Task: estimate the r²SCAN+rVV10 result for AgAuS (space group Cmme).
Answer: volume of the unit cell 268.3 Å³ and number of formula units Z 4

Q: What does r²SCAN+SOC give for HfSc<sub>3</sub>Ti<sub>4</sub>P<sub>4</sub> (space group I4mm)?
A: The volume of the unit cell (Z = 2) is 393.6 Å³ and the volume per atom is 16.40 Å³.

Q: What does rev-vdW-DF2 give for GaBNP (space group P-6m2)?
A: The volume of the unit cell is 70.26 Å³, the number of formula units Z is 1 and the volume per atom is 17.56 Å³.

Q: What does DFT (r2SCAN) give for MgZrZn (space group P4/nmm)?
A: The volume of the unit cell (6 atoms) is 117.0 Å³.

Q: What does hybrid DFT (HSE06) give for AlAs2AuLi2 (space group Pna21, No. 33)?
A: The volume of the unit cell (24 atoms) is 433.4 Å³.

Task: estimate the DFT (r2SCAN) result for ZrTiAu<sub>8</sub> (space group P4/m).
Answer: volume of the unit cell (10 atoms) 175.0 Å³

Q: What does DFT (r2SCAN) give for orthorhombic lithium magnesium nitride?
A: The volume of the unit cell is 123.7 Å³ and the number of formula units Z is 4.

Task: estimate the DFT (r2SCAN) result for SrHfN<sub>2</sub> (space group P6<sub>3</sub>/mmc).
Answer: volume of the unit cell (8 atoms) 113.4 Å³

Q: What does DFT-PBEsol give for TiWMoCo (space group Imm2)?
A: The volume of the unit cell (8 atoms) is 114.1 Å³.

Task: estimate the PET-OMat-S (machine-learned potential) result for In<sub>3</sub>Al<sub>2</sub>N<sub>5</sub> (space group I-4m2).
Answer: volume of the unit cell 273.7 Å³, number of formula units Z 2 and volume per atom 13.68 Å³

Q: What does DFT (r2SCAN) give for Ti2RuOs (space group Fm-3m)?
A: The volume of the unit cell (16 atoms) is 232.3 Å³.

Q: What does rVV10 give for Nb<sub>8</sub>SeS<sub>3</sub> (space group I4mm)?
A: The volume of the unit cell is 443.5 Å³ and the number of formula units Z is 2.

Task: estimate the DFT (r2SCAN) result for cubic hafnium(IV) oxide (space group Fm-3m).
Answer: volume of the unit cell 129.5 Å³ and number of atoms in the cell 12

Task: estimate the DFT (r2SCAN) result for Ba<sub>2</sub>ScSn<sub>2</sub> (space group Cmmm).
Answer: volume of the unit cell (Z = 4) 733.0 Å³ and volume per atom 36.65 Å³

Task: estimate the CHGNet 0.3.0 (machine-learned potential) result for HfMnIr2 (space group Fm-3m).
Answer: volume of the unit cell (16 atoms) 253.3 Å³

Task: estimate the r²SCAN+rVV10 result for NiScSe (space group P4/nmm).
Answer: volume of the unit cell (Z = 2) 107.9 Å³ and volume per atom 17.99 Å³

Task: estimate the hybrid DFT (HSE06) result for VSiO<sub>2</sub> (space group R-3m).
Answer: volume of the unit cell (hexagonal axes) 112.8 Å³ and number of formula units Z 3

Q: What does rev-vdW-DF2 give for TiVPtTe<sub>6</sub> (space group Cm)?
A: The volume of the unit cell is 474.5 Å³ and the number of atoms in the cell is 18.

Task: estimate the rev-vdW-DF2 result for In2TeSe (space group P63mc).
Answer: volume of the unit cell 265.5 Å³ and number of formula units Z 2

Q: What does r²SCAN+D3(BJ) give for AlB<sub>5</sub>N<sub>5</sub>As (space group P1)?
A: The volume of the unit cell (12 atoms) is 148.2 Å³.

Task: estimate the DFT-PBEsol result for diiron silicide (space group P6<sub>3</sub>/mmc).
Answer: volume of the unit cell (6 atoms) 65.84 Å³ and volume per atom 10.97 Å³

Task: estimate the DFT (r2SCAN) result for Sr<sub>3</sub>Mn<sub>2</sub>O<sub>8</sub> (space group R-3m).
Answer: volume of the unit cell (hexagonal axes, Z = 3) 537.0 Å³

Q: What does DFT (r2SCAN) give for CaYMnGe<sub>2</sub> (space group Cmcm)?
A: The volume of the unit cell (20 atoms) is 437.6 Å³.

Task: estimate the DFT (LDA) result for KAgF2 (space group R-3m).
Answer: volume of the unit cell (hexagonal axes) 223.4 Å³ and number of atoms in the cell 12

Task: estimate the DFT (LDA) result for K2NiF4-type potassium tetrafluorocobaltate(II).
Answer: volume of the unit cell (14 atoms) 197.1 Å³

Q: What does DFT-PBEsol give for B3AlN4 (space group P3m1)?
A: The volume of the unit cell is 55.95 Å³ and the number of atoms in the cell is 8.

Q: What does DFT (r2SCAN) give for Ba<sub>2</sub>CuZnGa<sub>2</sub> (space group P-6m2)?
A: The volume of the unit cell (6 atoms) is 166.1 Å³.

Q: What does PET-OMat-S (machine-learned potential) give for Mn3Au3O8 (space group R32)?
A: The volume of the unit cell (hexagonal axes) is 560.4 Å³ and the number of formula units Z is 3.

Q: What does SevenNet-l3i5 (machine-learned potential) give for K<sub>2</sub>Ag<sub>2</sub>ThS<sub>4</sub> (space group C2/m)?
A: The volume of the unit cell (18 atoms) is 462.2 Å³.

Q: What does DFT-PBE give for Mn<sub>3</sub>Ge (space group P6<sub>3</sub>/mmc)?
A: The volume of the unit cell (8 atoms) is 97.12 Å³.

Q: What does DFT (r2SCAN) give for Np<sub>3</sub>Te<sub>4</sub> (space group I-43d)?
A: The volume of the unit cell (28 atoms) is 858.3 Å³ and the volume per atom is 30.65 Å³.

Task: estimate the r²SCAN+rVV10 result for Zn<sub>2</sub>(Se<sub>2</sub>O<sub>4</sub>)(SeO<sub>3</sub>) (space group Cm).
Answer: volume of the unit cell 395.0 Å³ and number of formula units Z 2